LaCrAsO (P4/nmm) by r²SCAN with spin–orbit coupling → MAE per unit volume 0.34 MJ/m³, magnetocrystalline anisotropy (MCA) 0.16 meV per magnetic atom
monoclinic La8CoAg2 (C2/m) by r2SCAN → elastic tensor component C44 20.0 GPa, elastic tensor component C55 11.9 GPa, elastic tensor component C66 5.3 GPa, elastic tensor component C15 -2.2 GPa, elastic tensor component C25 -2.4 GPa, elastic tensor component C35 1.5 GPa
orthorhombic RbGe3As3 (Pnma), vacant rubidium site, at the defect's most favorable μ limit by r²SCAN+rVV10 with HSE06 band edges → energy of formation for net charge 0 with the electron chemical potential at the VBM 0.69 eV, energy of formation for net charge -1 with the electron chemical potential at the VBM 0.75 eV
Be2(BO3)F (R-3c), electrons by HSE06 with spin–orbit coupling → Seebeck coefficient α for a doping density of 1e+18/cm³ at 900 K -574 μV K⁻¹, Seebeck coefficient α for a doping density of 1e+19/cm³ at 900 K -377 μV K⁻¹, Seebeck coefficient α for a doping density of 1e+20/cm³ at 900 K -189 μV K⁻¹
Ba5Te4S (Immm) by r²SCAN+rVV10 → heat of formation -2.2 eV atom⁻¹
cubic FeCo2Ir (Fm-3m) by r2SCAN → heat of formation -0.1 eV atom⁻¹
orthorhombic YCu4Ge2 (Cmmm) by r2SCAN → unscreened free-carrier plasma energy ħω_p 6.10 eV, unscreened plasma energy (minimum over polarisation directions) 5.51 eV, energy of the lowest plasmon mode 15.28 eV, localized surface plasmon resonance quality factor −ε1/ε2 at 633 nm 0.20, solar absorptance of an opaque sample 37 %, T_lum (film thickness 10 nm) 32 %
hexagonal SrZnSi (P-6m2) by r2SCAN → interband imaginary permittivity ε″ at 0.5 eV 14, interband imaginary permittivity ε″ at 0.75 eV 7.5, interband imaginary permittivity ε″ at 1 eV 1.0, interband imaginary permittivity ε″ at 1.25 eV 13, interband imaginary permittivity ε″ at 1.5 eV 11, interband imaginary permittivity ε″ at 2 eV 18
hexagonal Nb2AuC (P6_3/mmc) by LDA → heat of formation -0.5 eV atom⁻¹
Zr4Nb4Ni (Cmc21) by r²SCAN with the coupling to phonons → Sommerfeld coefficient γ (r2SCAN, SOC-corrected where applicable) 45.88 mJ/(mol K²)
monoclinic Ba3WO6 (C2/m) by r2SCAN → elastic tensor component C46 -13.3 GPa
Ca2As (I4/mmm) by r²SCAN+D4 → mean density of states in a window of roughly ±0.4 eV centred on EF 0.219 states/eV per atom
triclinic VS2Br2 (P-1) by r²SCAN+rVV10 → nearest-neighbour S–S distance 1.99 Å, nearest-neighbour bond length d(V–S) 2.40 Å, nearest-neighbour bond length d(V–Br) 2.62 Å
tetragonal Li2CaGeO4 (I-42m), T = 600 K by r2SCAN → lattice contribution to the thermal conductivity parallel to a 4.1 W/m-K, b-axis lattice thermal conductivity 4.1 W/m-K, κL along c 2.8 W/m-K
triclinic Cu4Mo5O17 (P-1), holes by HSE06 with spin–orbit coupling (remark: The holes are so heavy that they may hop rather than move in bands, which the calculation assumes) → Seebeck coefficient α for a doping density of 1e+18/cm³ at 600 K 737 μV K⁻¹, Seebeck coefficient α for a doping density of 1e+19/cm³ at 600 K 538 μV K⁻¹, Seebeck coefficient α for a doping density of 1e+20/cm³ at 600 K 340 μV K⁻¹, Seebeck coefficient α for a doping density of 1e+21/cm³ at 600 K 145 μV K⁻¹
tetragonal Sc5Co4Ga (P4/mmm), uniaxial strain ε = +0.8% along [100] by SevenNet-l3i5 (machine-learned potential) → E_strained − E_unstrained 0.311 meV per atom, uniaxial stress (tension positive) 0.761 GPa